Simulation summary

compound & space group & system & method & result \\
\hline
Tl$_2$Cu$_2$GeS$_4$ & Ibam & (001) surface & HSE06, with the vacuum from r2SCAN+rVV10 & surface ionisation energy by HSE06 4.22 eV; surface electron affinity by HSE06 at the most stable face 2.84 eV \\
GaAlPSe & R3m & (0001) surface & HSE06, with the vacuum from r2SCAN+rVV10 & surface ionisation energy by HSE06 4.95 eV; surface electron affinity by HSE06 3.08 eV \\
Zn4Te3Se & P-43m & (110) surface & HSE06, with the vacuum from r2SCAN+rVV10 & surface ionisation energy by HSE06 5.74 eV; surface electron affinity by HSE06 3.66 eV \\
Al$_4$GeAs$_2$I$_2$ & C222$_1$ & (010) surface & HSE06, with the vacuum from r2SCAN+rVV10 & surface ionisation energy by HSE06 4.92 eV; surface electron affinity by HSE06 at the most stable face 2.93 eV \\
LiAgTe & F$\bar{4}$3m & (110) surface & HSE06, with the vacuum from r2SCAN & surface ionisation energy by HSE06 4.90 eV; surface electron affinity by HSE06 3.29 eV \\
TlScSe$_2$ & R$\bar{3}$m & (11$\bar{2}$0) surface & HSE06, with the vacuum from r2SCAN+rVV10 & surface ionisation energy by HSE06 4.16 eV; surface electron affinity by HSE06 3.26 eV \\
Nb$_2$O$_3$Br$_4$ & C2 & (100) surface & HSE06, with the vacuum from r2SCAN+rVV10 & surface ionisation energy by HSE06 7.83 eV; surface electron affinity by HSE06 at the most stable face 4.96 eV \\
Li$_2$PdCl$_6$ & Pnnm & (101) surface & HSE06, with the vacuum from r2SCAN+rVV10 & surface ionisation energy by HSE06 8.45 eV; surface electron affinity by HSE06 at the most stable face 5.73 eV \\
CdAl$_2$Te$_4$ & I$\bar{4}$2m & (001) surface & HSE06, with the vacuum from r2SCAN+rVV10 & surface ionisation energy by HSE06 5.24 eV; surface electron affinity by HSE06 at the most stable face 3.04 eV \\
NbIO$_6$ & R$\bar{3}$ & (11$\bar{2}$0) surface & HSE06, with the vacuum from r2SCAN+rVV10 & surface ionisation energy by HSE06 9.34 eV; surface electron affinity by HSE06 at the most stable face 6.12 eV \\